First-principles data

| Crystal | Symmetry | System | Method | Remark | Result |
|---|---|---|---|---|---|
| TaNb2S6H3 | Cm | - | SCAN+rVV10 | - | hole mass (harmonic mean over directions) 0.862 m_e |
| C<sub>6</sub>H<sub>6</sub>INO | P2<sub>1</sub>, No. 4 | - | rVV10 | - | hole mass (harmonic mean over directions) 1.570 m_e |
| In2Ga2BN5 | I-4m2 | - | TASK | - | hole mass (harmonic mean over directions) 0.359 m_e |
| Bi<sub>7</sub>SbSe<sub>12</sub> | Pm, No. 6 | - | r2SCAN+rVV10 | - | hole mass (harmonic mean over directions) 1.326 m_e |
| Zn<sub>2</sub>Rb<sub>2</sub>AsP | P-6m2, No. 187 | m/n superlattice, m = 1, n = 1 | hybrid DFT (HSE06) | - | hole mass (harmonic mean over directions) 0.183 m_e |
| Zn<sub>2</sub>BeMgS<sub>4</sub> | R3m, No. 160 | - | LMBJ | - | hole mass (harmonic mean over directions) 0.745 m_e |
| Ca<sub>2</sub>NCl | R-3m, No. 166 | +1.5% [1-100]/[11-20] shear strain | DFT (LDA) | doubtful | hole mass (harmonic mean over directions) 1.992 m_e |
| Ga<sub>3</sub>BP<sub>4</sub> | R3m, No. 160 | - | DFT (PBEsol) | - | hole mass (harmonic mean over directions) 0.230 m_e; shear modulus (Hill average) 60.23 GPa; Young's modulus (Hill average) 149.4 GPa; elastic constant C11 174.1 GPa; elastic constant C12 54.80 GPa |
| Zr4N4AtI3 | P-1 | - | rev-vdW-DF2 | - | hole mass (harmonic mean over directions) 0.371 m_e; energy relative to the Fmm2 order 0.107 meV/atom |
| ordered Sn<sub>0.75</sub>Si<sub>0.25</sub>O<sub>2</sub> | Immm, No. 71 | - | hybrid DFT (HSE06) | - | hole mass (harmonic mean over directions) 1.392 m_e |
| C<sub>8</sub>H<sub>6</sub>N<sub>2</sub>O<sub>2</sub>S<sub>4</sub> | P-1, No. 2 | under 1.5 GPa | optB86b-vdW | - | hole mass (harmonic mean over directions) 0.671 m_e |
| NaCuC2 | P4/mmm | - | DFT (PBEsol) | doubtful | hole mass (harmonic mean over directions) 1.597 m_e |